Simulation summary

r²SCAN run on hexagonal Pt2B [#194], Ga substitutional on Pt (Ga_Pt), 1 in 16 finished: substitution energy = -0.5 eV
SOGGA run on Au2CuSn [R3m], Li substituting for Au (10-fold site), 1 in 16 (remark: doubtful: it includes the strain energy of another functional's geometry) finished: substitution energy = -0.5 eV
rev-vdW-DF2 run on Ca3Cu2Zn2Sb4 [P-3m1], Cd substituting for Zn, 1 in 6 (remark: doubtful: it includes the strain energy of another functional's geometry) finished: substitution energy = 0.1 eV
GGA-PBEsol run on orthorhombic RuIr3Si2 [#26], Au substitutional on Ir (Au_Ir) (next to 6 Ir, 2 Ru and 5 Si), 1 in 12 finished: substitution energy = 1.2 eV
r²SCAN run on monoclinic In7P6Sb [#8], Mg substitutional on In (Mg_In) (site 5 of 7), 1 in 21 finished: substitution energy = -0.3 eV
r²SCAN run on monoclinic Zn2STe [#8], Sb substitutional on Te (Sb_Te) (site 2 of 3), 1 in 9 finished: substitution energy = 1.4 eV
r2SCAN+rVV10 run on Ge2As2Te5 [P-3m1], Bi substituting for As, 1 in 8 finished: substitution energy = -0.5 eV
r²SCAN run on cubic LaAg4Zn [#216], Sr substitutional on La (Sr_La), 1 in 4 (remark: doubtful: it includes the strain energy of another functional's geometry) finished: substitution energy = 0.4 eV
GGA-PBEsol run on IrRhNi2 [I-4m2], Au substituting for Rh, 1 in 9 finished: substitution energy = 1.1 eV
GGA-PBEsol run on rhombohedral InGaZnO4 [#160], Ir substitutional on In (Ir_In), 1 in 7 finished: substitution energy = 2.9 eV
GGA-PBEsol run on cubic Ta3W5 [#229], vanadium substitutional on Ta, 1 in 12 finished: substitution energy = 0.2 eV
GGA-PBEsol run on IrSn [P-3m1], Ge substituting for Ir, 1 in 18 (remark: doubtful) finished: substitution energy = 0.4 eV
r²SCAN run on rhombohedral Ba2BiTaO6 [#148], Ni substitutional on Bi (Ni_Bi), 1 in 4 (remark: doubtful) finished: substitution energy = 0.7 eV
r²SCAN run on orthorhombic Sr2Zn3InAl4 [#21], Li substitutional on Zn (Li_Zn) (4-fold site), 1 in 9 finished: substitution energy = -0.1 eV
PET-OMat-S (machine-learned potential) run on tetragonal HfZr3CN3 [#99], Pb substitutional on Zr (Pb_Zr) (next to 6 N), 1 in 12 finished: substitution energy = 6.6 eV
r²SCAN run on rhombohedral NaRuF6 [#148], Fe substitutional on Ru (Fe_Ru), 1 in 4 (remark: doubtful: it relaxed to a cell whose proportions differ from the given one's by over 8%) finished: substitution energy = 0.5 eV
optB88-vdW run on monoclinic ZrO2, Ni substitutional on Zr (Ni_Zr), 1 in 8 (remark: doubtful: it includes the strain energy of another functional's geometry) finished: substitution energy = 10.2 eV